DFT results

With r2SCAN+rVV10, we obtain for platinum(IV) selenide (PtSe$_2$) (P$\bar{3}$m1) a cell volume (3 atoms) of 63.48 Å³.
Calculations on ZrSc$_2$SiO$_7$ (Cmc2$_1$) with SevenNet-0+D3(BJ) (machine-learned potential) yield a cell volume (Z = 4) of 492.2 Å³.
Calculations on InCd$_2$Ba$_2$ (Immm) with hybrid DFT (HSE06) yield a cell volume (10 atoms) of 354.9 Å³.
With MS2, we obtain for Cd$_2$Pt (Fm$\bar{3}$m) a cell volume (Z = 4) of 255.6 Å³.
With r2SCAN+rVV10, we obtain for NpRbPo$_2$ (R$\bar{3}$m) a cell volume (hexagonal axes, Z = 3) of 496.6 Å³.
Calculations on Ba$_2$YbCmO$_6$ (Fm$\bar{3}$m) with DFT (r2SCAN) yield a cell volume (40 atoms) of 642.4 Å³.
With DFT (r2SCAN), we obtain for TaCs2Br6 (Fm-3m, no. 225) a cell volume of 1275 Å³ and a number of formula units Z of 4.
With DFT (r2SCAN), we obtain for Sc3CrC4 (Immm) a cell volume of 184.6 Å³ and a number of atoms in the cell of 16.
With PET-OMat-S (machine-learned potential), we obtain for Ga$_3$SbN$_4$ (P$\bar{4}$3m) a cell volume (Z = 1) of 108.4 Å³.
Calculations on PbZn$_3$Te$_4$ (P$\bar{4}$3m) with MACE-MPA-0 (machine-learned potential) yield a cell volume of 276.4 Å³ and a number of atoms in the cell of 8.
With DFT (r2SCAN), we obtain for Au$_3$Rh$_2$Ba$_8$ (C2/m) a cell volume of 1108 Å³ and a number of formula units Z of 2.
Calculations on Cu$_2$SiTe$_3$ (Cc) with r2SCAN+rVV10 yield a cell volume (Z = 4) of 614.4 Å³.
With r2SCAN+rVV10, we obtain for PdGeSeS$_2$ (C2/m) a cell volume (Z = 4) of 448.4 Å³ and a volume per atom of 22.42 Å³.
With PBEsol+U, we obtain for CuNaF$_2$ (R$\bar{3}$m) a cell volume (hexagonal axes, Z = 3) of 172.3 Å³.
With DFT (PBEsol), we obtain for C14 Ni$_3$Ta$_2$Si a cell volume (Z = 2) of 151.6 Å³.
With SCAN, we obtain for WMnCrAl (F-43m) a cell volume of 206.3 Å³ and a number of formula units Z of 4.
With hybrid DFT (HSE06), we obtain for AlPtNiMn (F$\bar{4}$3m) a cell volume of 221.3 Å³ and a number of formula units Z of 4.
With PET-MAD-S 1.6 (machine-learned potential), we obtain for tetragonal lead titanium oxide (P4mm) a cell volume of 65.42 Å³, a number of atoms in the cell of 5 and a volume per atom of 13.08 Å³.
With r2SCAN+rVV10, we obtain for C$_4$H$_4$ON$_2$S (P$\bar{1}$) a cell volume (Z = 2) of 249.6 Å³.
With r2SCAN+rVV10, we obtain for 2H-niobium(IV) sulfide (P6$_3$/mmc) a cell volume (6 atoms) of 117.4 Å³.
With DFT (r2SCAN), we obtain for La2MgIr3Sb4 (P-4m2) a cell volume (10 atoms) of 227.0 Å³ and a volume per atom of 22.70 Å³.
Calculations on AISe (AgInSe$_2$) (I4/mcm) with DFT-LDA yield a cell volume of 345.7 Å³ and a number of formula units Z of 4.
With r2SCAN+U, we obtain for MnBiPbO$_4$ (P2$_1$) a cell volume of 451.6 Å³, a number of atoms in the cell of 28 and a volume per atom of 16.13 Å³.
Calculations on HgGeSe (Imm2) with r2SCAN+rVV10 yield a cell volume (Z = 4) of 323.5 Å³.